Calculated properties

compound, symmetry, case, theory, remark, result
monoclinic IrSc4Sb, "P2_1/m, #11", 121Sb Mössbauer spectrum, DFT (r2SCAN), -, Sb isomer shift relative to InSb 1.74 mm/s; eQV_zz(Sb) -6.44 mm/s; principal component of the electric field gradient at the antimony site 14.7 ×10²¹ V/m²; (Vxx − Vyy)/Vzz at the Sb site 0.21
hexagonal NpRb2Si3O9, "P6_3/m, #176", -, r2SCAN+U, -, formation enthalpy -3.09 eV per atom
Y2AuAl6Ge4, R-3m, -, DFT (r2SCAN), -, Y 4d projected DOS at the Fermi level (states/eV per Y atom) 0.56; Au 5d projected DOS at the Fermi level (states/eV per Au atom) 0.021; Al 3p projected DOS at the Fermi level (states/eV per Al atom) 0.11; Ge 4s projected DOS at the Fermi level (states/eV per Ge atom) 0.024; Ge 4p projected DOS at the Fermi level (states/eV per Ge atom) 0.11
orthorhombic SnAu2BaS4, "C222_1, #20", evaluated at temperature T = 600 K, r2SCAN+rVV10, -, lattice thermal conductivity κL of an individual 100 nm crystallite along the a axis 0.85 W/(m K); intragranular κ_lat along the b axis (grain size 100 nm) 0.36 W/(m K); c-axis κph within one 100 nm crystallite 0.41 W/(m K)
tetragonal Rh4CaSi2, "P4_2/mnm, #136", -, DFT (r2SCAN), -, principal component of the electric field gradient at the calcium site -2.04 ×10²¹ V/m²; (Vxx − Vyy)/Vzz at the Ca site 0.85; size of the Ca NMR quadrupolar coupling CQ 2.01 MHz; highest NQR transition frequency for Ca 0.398 MHz; principal component of the electric field gradient at the rhodium site -5.93 ×10²¹ V/m²; (Vxx − Vyy)/Vzz at the Rh site 0.28
HfZr3Se8, R-3m, -, r2SCAN+rVV10, -, bulk modulus B 33 GPa
tetragonal ordered Sn0.2Si0.8C, "I-4, #82", -, HLE17, doubtful, CBM effective mass 0.35 m0
orthorhombic Mn3Co2O8, "Pmn2_1, #31", evaluated at temperature T = 600 K, r2SCAN+U, -, lattice contribution to the thermal conductivity 8.2 W/(m K); phonon thermal conductivity of the isotopically pure crystal 8.3 W/(m K); κ_lat (grain size 100 nm) 5.8 W/(m K); phonon thermal diffusivity 2.2 mm²/s; heat capacity at constant volume (Cv) 3.73 MJ/(m³ K); anharmonic phonon linewidth as a percentage of phonon frequency (weighted by heat capacity) 1.9
tetragonal AlMn2Hf3, "P4/mmm, #123", -, DFT (r2SCAN), -, lightness (L*) 80; CIE 1976 a* coordinate -4; b* coordinate in CIELAB colour space 0.00; chroma (C*ab) 4
InAsS3, Cmc21, electrons, r2SCAN + spin-orbit coupling, "The undoped crystal's own electrons and holes change the coefficient by 10 μV/K or more up to 10¹⁸ per cm³ at 900 K, and the second set's often at heavier doping and lower temperature too. Those values hang on the gap, and on giving electrons and holes the same relaxation time. r2SCAN usually makes a gap too narrow. HSE06 gives these bands a gap of 1.48 eV", thermopower at 900 K for a doping level of 1e+18 cm⁻³ -599 uV/K; thermopower at 900 K for a doping level of 1e+19 cm⁻³ -420 uV/K; thermopower at 900 K for a doping level of 1e+20 cm⁻³ -233 uV/K; thermopower at 900 K for a doping level of 1e+21 cm⁻³ -100 uV/K
BeAs2, C2/c, holes, HSE06 + spin-orbit coupling, -, thermopower at 600 K for a doping level of 1e+18 cm⁻³ 498 uV/K; thermopower at 600 K for a doping level of 1e+19 cm⁻³ 310 uV/K; thermopower at 600 K for a doping level of 1e+20 cm⁻³ 163 uV/K; thermopower at 600 K for a doping level of 1e+21 cm⁻³ 66 uV/K
orthorhombic Sc7AsS5(0 0 1) slab, "Cmcm, #63", "S-terminated, with Sc and S beneath", DFT (r2SCAN), -, vacuum work function 4.21 eV
monoclinic Mo4Nd2TlLiO16, "C2/c, #15", Tl vacancy (V_Tl), DD-RSH-CAM, further charges may be stable; 4f levels left out, trap level Et − Ev (0/−1) 0.99 eV; trap depth Ec − Et (0/−1) 3.76 eV
orthorhombic PtSrBa2(0 0 1) slab, "Pnna, #52", "terminated by 2 Sr, with Pt beneath", DFT (r2SCAN), -, vacuum work function 2.44 eV
TaCo4Au, F-43m, -, DFT (r2SCAN), -, bare intraband plasma frequency ħω_p 3.10 eV; lowest volume plasmon energy Ep 17.26 eV; plasmonic figure of merit −ε′/ε″ at 633 nm 0.04; solar absorptance of an opaque sample 39 %; daylight transmission at 10 nm thickness 19 %; avg. Im ε_inter for λ from 800 to 2500 nm 49
monoclinic ordered Ta0.5Nb0.5PtPd4, "C2/m, #12", -, rev-vdW-DF2, -, formation enthalpy -0.44 eV per atom